PBEsol+DMFT predicts that AgMnO2 in C2/m, #12 ((100)-plane biaxial strain: +1%) (remark: not the ground state) has a maximum long-time d-shell magnetic moment in the paramagnetic phase of 3.901 μ_B and a largest unscreened (instantaneous) d-shell local moment of 3.978 μ_B.

PBEsol+DMFT predicts that BC2V6 in R-3 has a maximum long-time d-shell magnetic moment in the paramagnetic phase of 0.120 μ_B, a largest unscreened (instantaneous) d-shell local moment of 1.775 μ_B and a quasiparticle mass enhancement of 1.187.

PBEsol+DMFT gives a zinc-on-germanium substitution in SrCo2GeP in I4mm, #107 (site fraction 1/5) a maximum long-time d-shell magnetic moment in the paramagnetic phase of 0.142 μ_B and a largest unscreened (instantaneous) d-shell local moment of 1.388 μ_B.

PBEsol+DMFT predicts that Fe3Pt2Ni in C2/m, #12 (at 9 GPa) has a maximum long-time d-shell magnetic moment in the paramagnetic phase of 2.298 μ_B and a largest unscreened (instantaneous) d-shell local moment of 2.635 μ_B.

PBEsol+DMFT predicts that SrFeMnSi2 in I-4m2, #119 has a maximum long-time d-shell magnetic moment in the paramagnetic phase of 1.916 μ_B and a largest unscreened (instantaneous) d-shell local moment of 2.574 μ_B.

PBEsol+DMFT gives Fe7Ni3 in C2/m (-1% uniaxial strain along [001]) a maximum long-time d-shell magnetic moment in the paramagnetic phase of 1.602 μ_B, a largest unscreened (instantaneous) d-shell local moment of 2.284 μ_B and a quasiparticle mass enhancement of 3.356.

PBEsol+DMFT gives niobium diarsenide in C2/m, #12 ((001)-plane biaxial strain: +0.5%) a maximum long-time d-shell magnetic moment in the paramagnetic phase of 0.026 μ_B, a largest unscreened (instantaneous) d-shell local moment of 1.711 μ_B and a quasiparticle mass enhancement of 1.059.

PBEsol+DMFT predicts that A15 Nb3Si in Pm-3n, #223 ((001)-plane biaxial strain: +1%) has a maximum long-time d-shell magnetic moment in the paramagnetic phase of 0.162 μ_B, a largest unscreened (instantaneous) d-shell local moment of 1.730 μ_B and a quasiparticle mass enhancement of 1.115.

PBEsol+DMFT predicts that orthorhombic iron tetraboride ((001)-plane biaxial strain: -3%) has a maximum long-time d-shell magnetic moment in the paramagnetic phase of 0.130 μ_B, a largest unscreened (instantaneous) d-shell local moment of 1.573 μ_B and a quasiparticle mass enhancement of 1.135.

PBEsol+DMFT predicts that the (001) face of Ti2Nb2C3 in C2/m, #12 (5.3 Å thick) has a maximum long-time d-shell magnetic moment in the paramagnetic phase of 0.150 μ_B, a largest unscreened (instantaneous) d-shell local moment of 1.694 μ_B and a quasiparticle mass enhancement of 1.108.

PBEsol+DMFT predicts that V5Al in Cmmm, #65 (constrained to the Nb5Al lattice) has a maximum long-time d-shell magnetic moment in the paramagnetic phase of 1.757 μ_B, a largest unscreened (instantaneous) d-shell local moment of 2.562 μ_B and a quasiparticle mass enhancement of 2.264.

PBEsol+DMFT gives Ti6ZnSi in Pm-3, #200 a maximum long-time d-shell magnetic moment in the paramagnetic phase of 0.242 μ_B, a largest unscreened (instantaneous) d-shell local moment of 1.682 μ_B and a quasiparticle mass enhancement of 1.256.

PBEsol+DMFT gives Ti2Zr2O in P4/mmm a maximum long-time d-shell magnetic moment in the paramagnetic phase of 0.305 μ_B, a largest unscreened (instantaneous) d-shell local moment of 1.674 μ_B and a quasiparticle mass enhancement of 1.210.

PBEsol+DMFT gives Ni5Cu4 in I4/mmm, #139 a maximum long-time d-shell magnetic moment in the paramagnetic phase of 0.279 μ_B, a largest unscreened (instantaneous) d-shell local moment of 1.011 μ_B and a quasiparticle mass enhancement of 2.053.

PBEsol+DMFT predicts that a zinc-on-platinum substitution in L12 VPt3 (site fraction 1/24) has a maximum long-time d-shell magnetic moment in the paramagnetic phase of 1.504 μ_B and a largest unscreened (instantaneous) d-shell local moment of 2.285 μ_B.

PBEsol+DMFT gives Pd3In in Fm-3m a maximum long-time d-shell magnetic moment in the paramagnetic phase of 0.019 μ_B, a largest unscreened (instantaneous) d-shell local moment of 0.674 μ_B and a quasiparticle mass enhancement of 1.036.

PBEsol+DMFT gives the (101) surface of NiAuSn4 in P4/mmm (11.2 Å film) a maximum long-time d-shell magnetic moment in the paramagnetic phase of 0.058 μ_B, a largest unscreened (instantaneous) d-shell local moment of 0.961 μ_B and a quasiparticle mass enhancement of 1.074.

PBEsol+DMFT predicts that neutral hydrogen at an interstitial site in Ta5TiC5Si in Cm, #8 (cell size N_atoms = 36) has a maximum long-time d-shell magnetic moment in the paramagnetic phase of 0.046 μ_B and a largest unscreened (instantaneous) d-shell local moment of 1.521 μ_B.

PBEsol+DMFT predicts that Co5Pt4 in I4/mmm, #139 has a maximum long-time d-shell magnetic moment in the paramagnetic phase of 1.256 μ_B, a largest unscreened (instantaneous) d-shell local moment of 1.794 μ_B and a quasiparticle mass enhancement of 2.791.

PBEsol+DMFT gives TiMoTaO6 in P-31c (+1.5% uniaxial strain along [11-20]) a maximum long-time d-shell magnetic moment in the paramagnetic phase of 2.763 μ_B and a largest unscreened (instantaneous) d-shell local moment of 2.939 μ_B.

PBEsol+DMFT gives Sr2FeTaO6 in P4/mmm, #123 ((001)-plane biaxial strain: +2%) a maximum long-time d-shell magnetic moment in the paramagnetic phase of 4.638 μ_B and a largest unscreened (instantaneous) d-shell local moment of 4.673 μ_B.

PBEsol+DMFT predicts that CoNi5 in P2/m, #10 ((100)-plane biaxial strain: +1%) has a maximum long-time d-shell magnetic moment in the paramagnetic phase of 1.222 μ_B, a largest unscreened (instantaneous) d-shell local moment of 1.737 μ_B and a quasiparticle mass enhancement of 2.481.

PBEsol+DMFT predicts that NiTe5 in Cmmm, #65 has a maximum long-time d-shell magnetic moment in the paramagnetic phase of 0.155 μ_B, a largest unscreened (instantaneous) d-shell local moment of 0.991 μ_B and a quasiparticle mass enhancement of 1.223.

PBEsol+DMFT gives CsRbMgMnF6 in Pmmm, #47 a maximum long-time d-shell magnetic moment in the paramagnetic phase of 4.920 μ_B and a largest unscreened (instantaneous) d-shell local moment of 4.928 μ_B.

PBEsol+DMFT gives PdPt2Al in P4/mmm, #123 a maximum long-time d-shell magnetic moment in the paramagnetic phase of 0.056 μ_B, a largest unscreened (instantaneous) d-shell local moment of 0.788 μ_B and a quasiparticle mass enhancement of 1.030.

PBEsol+DMFT predicts that IrRhCu2 in P4mm, #99 has a maximum long-time d-shell magnetic moment in the paramagnetic phase of 0.118 μ_B, a largest unscreened (instantaneous) d-shell local moment of 1.257 μ_B and a quasiparticle mass enhancement of 1.071.

PBEsol+DMFT gives HfVNi4 in Pmmn, #59 (constrained to the VMoNi4 lattice) a maximum long-time d-shell magnetic moment in the paramagnetic phase of 0.413 μ_B, a largest unscreened (instantaneous) d-shell local moment of 1.929 μ_B and a quasiparticle mass enhancement of 1.379.

PBEsol+DMFT predicts that a (11-20) film of CuO2Br (about 9 Å thick (on the ordered crystal's own axes), with Ag for the outermost Cu) has a maximum long-time d-shell magnetic moment in the paramagnetic phase of 0.632 μ_B, a largest unscreened (instantaneous) d-shell local moment of 0.957 μ_B and a quasiparticle mass enhancement of 1.829.

PBEsol+DMFT predicts that MgCo5 in P-62m, #189 has a maximum long-time d-shell magnetic moment in the paramagnetic phase of 0.725 μ_B, a largest unscreened (instantaneous) d-shell local moment of 1.569 μ_B and a quasiparticle mass enhancement of 2.275.

PBEsol+DMFT gives β-Cr2N in P-31m (at 12 GPa) a maximum long-time d-shell magnetic moment in the paramagnetic phase of 0.419 μ_B, a largest unscreened (instantaneous) d-shell local moment of 2.031 μ_B and a quasiparticle mass enhancement of 1.502.

PBEsol+DMFT predicts that MnNiZn6 in I4/mmm, #139 (at 12 GPa) has a maximum long-time d-shell magnetic moment in the paramagnetic phase of 1.427 μ_B, a largest unscreened (instantaneous) d-shell local moment of 2.355 μ_B and a quasiparticle mass enhancement of 2.146.

PBEsol+DMFT predicts that the (001) face of CrAsTe in P2_13, #198 (9.4 Å thick) has a maximum long-time d-shell magnetic moment in the paramagnetic phase of 3.490 μ_B and a largest unscreened (instantaneous) d-shell local moment of 3.690 μ_B.